Calculated properties

When Ti2MnIr2AgAl2 (space group P-4m2) is calculated with r²SCAN, the energy above hull is 63 meV/atom, the cohesive energy is 5.28 eV/atom, the states at Fermi level is 0.28 per eV per atom, the unenhanced Sommerfeld coefficient is 5.20 mJ/(mol K²), the density is 10.19 g/cm³ and the formation energy with spin-orbit coupling is -0.666 eV/atom.
When Mg2Pd5Si (magnesium palladium silicide) (space group Pbam, #55) is calculated with r²SCAN, the energy above hull is 0.0 meV/atom, the cohesive energy is 4.29 eV/atom, the states at Fermi level is 0.21 per eV per atom, the unenhanced Sommerfeld coefficient is 3.92 mJ/(mol K²) and the density is 8.65 g/cm³.